Formula, Space group, Functional, Remark, Result
Pt2SrO6, P-31m, r2SCAN, "metallic, and in good metals electrons carry most of the heat", bulk modulus divided by modulus of rigidity 2.59; longitudinal sound velocity 4.52 km s⁻¹; shear wave velocity 2.28 km s⁻¹; mean acoustic wave velocity 2.56 km s⁻¹; Debye temp. 315 K; κ_min 0.87 W m⁻¹ K⁻¹
MnAgS2, P63/mmc, r2SCAN, -, real part of the dielectric constant at a wavelength of 633 nm 6.5; absorptive part ε_2 of the complex permittivity for 633 nm light 6.0
Ca8As5I, I-4, r2SCAN+rVV10, -, bandgap pressure coefficient α_P -25.2 meV/GPa; calculated bandgap volume deformation potential α_V 1.15 eV; calculated direct-gap volume deformation potential a_V 1.61 eV; hydrostatic bulk modulus 45.5 GPa
CoSi2 on InAlP2(001), -, r2SCAN, -, areal energy density of the interface 1.36 J/m^2
DyLiS2, R-3m, r2SCAN, -, minimum Dy–S interatomic distance 2.73 Å; minimum Li–S interatomic distance 2.73 Å
fcc Co (100)/Ag2BaGeS4 (001) stack, -, r2SCAN+rVV10, this method failed a lab check: work of separation, ideal work of separation 1.52 J/m^2
Ag3IO6, C2/m, r2SCAN, -, formation energy from the elements -0.18 eV per atom
Ag2CaBa2S4, C2/m, r2SCAN+rVV10, -, 1D u_rms(Ag) at 298 K 0.136 Å; 1D u_rms(Ba) at 298 K 0.099 Å; 1D u_rms(Ca) at 298 K 0.100 Å; 1D u_rms(S) at 298 K 0.099 Å
Ti4CoCu, P4/mmm, MACE-MPA-0 (machine-learned potential), -, formation energy from the elements -0.21 eV per atom
CrPdTe4, C2/m, r2SCAN+rVV10, "metallic, and in good metals electrons carry most of the heat", bulk modulus divided by modulus of rigidity 2.70; longitudinal sound velocity 3.00 km s⁻¹; shear wave velocity 1.50 km s⁻¹; mean acoustic wave velocity 1.68 km s⁻¹; Debye temp. 170 K; κ_min 0.39 W m⁻¹ K⁻¹
AuCaSrSi3, Fmmm, r2SCAN, -, ε_2 at 3 eV excluding the intraband (Drude) term 13; ε_2 at 5 eV excluding the intraband (Drude) term 6.8
KCuRe2O8, P-3, r2SCAN shifted to the HSE06 gap, -, RI at 589 nm (polarization ⊥ c) 2.52; RI at 589 nm (along c) 2.24
MgYGe, Pnma, r2SCAN, -, K_0 71 GPa
In4Mg4Sr5, I4/m, r2SCAN, -, elastic modulus c11 33.7 GPa; elastic modulus c12 27.3 GPa; elastic modulus c13 24.6 GPa; elastic modulus c33 51.3 GPa; elastic modulus c44 23.3 GPa; elastic modulus c66 20.4 GPa
Ga2Zr6B, P-62m, r2SCAN, -, ρλ along the worst axis 24.2 ×10⁻¹⁶ Ω m²
TbAsO4, I41/amd, TASK, 4f levels left out, calculated smallest vertical gap minus fundamental gap at the TASK level 0.00 eV